r²SCAN predicts that Sr3CaRh4Sn4 (space group I4mm) has a unit cell volume of 606.9 Å³ and a number of atoms in the cell of 24. MACE-MPA-0 (machine-learned potential) gives HfTiGe2 (space group Amm2) (remark: doubtful) a cell volume of 139.5 Å³, a number of atoms in the cell of 8 and a volume per atom of 17.44 Å³. r²SCAN gives V4Mo3Ru (space group Pmmm) a unit cell volume of 112.3 Å³, a number of formula units Z of 1 and a volume per atom of 14.04 Å³. r²SCAN predicts that GaSb2PAs2 (space group I-4m2) has a unit cell volume (12 atoms) of 329.8 Å³ and a volume per atom of 27.49 Å³.